Computed values

crystal; space group; functional; remark; result
ScInAlN3; P3m1; DFT-PBE; -; cell volume (Z = 1) 66.11 Å³
1T-SnSSe; -; DFT (LDA); -; "cell volume 70.07 Å³; number of formula units Z 1"
AgIn2; Fm-3m; DFT (r2SCAN); -; "cell volume 289.7 Å³; number of atoms in the cell 12"
Ta5Ge3; I4/mcm; r2SCAN0; -; "cell volume (32 atoms) 521.3 Å³; volume per atom 16.29 Å³"
Zn2BaO3; Immm; DFT (r2SCAN); -; "cell volume 159.4 Å³; number of atoms in the cell 12"
MAX-phase GaTa2C; -; r2SCAN+SOC; -; "cell volume 113.2 Å³; number of atoms in the cell 8"
W4VZr; F-43m; DFT (r2SCAN); -; "cell volume 419.6 Å³; number of atoms in the cell 24"
CdHgGeO4; Cmcm; DFT (r2SCAN); -; "cell volume 380.5 Å³; number of atoms in the cell 28; volume per atom 13.59 Å³"
copper gallium selenide (CuGaSe2); P6_3/mmc; SevenNet-l3i5 (machine-learned potential); -; cell volume (Z = 2) 187.9 Å³
sodium zinc antimonide (NaZnSb); P4/nmm; DFT-PBE; -; "cell volume 149.1 Å³; number of formula units Z 2"
cobalt aluminum oxide spinel; -; r2SCANh; -; "cell volume 527.0 Å³; number of atoms in the cell 56"
ZrAuAl; Amm2; DFT-PBEsol; doubtful: it relaxed to a cell whose proportions differ from the given one's by over 8%; cell volume (6 atoms) 108.4 Å³
W3ScB4; Pmm2; DFT (r2SCAN); -; "cell volume 86.16 Å³; number of atoms in the cell 8"
Re2SSe2Te; P3m1; DFT (LDA); -; "cell volume 116.4 Å³; number of atoms in the cell 6; volume per atom 19.41 Å³"
TiBa2GeO6; P4/mmm; DFT (LDA); -; "cell volume 119.7 Å³; number of formula units Z 1"
Mn4W2TaB4; I4/mmm; DFT (r2SCAN); -; "cell volume (22 atoms) 230.3 Å³; volume per atom 10.47 Å³"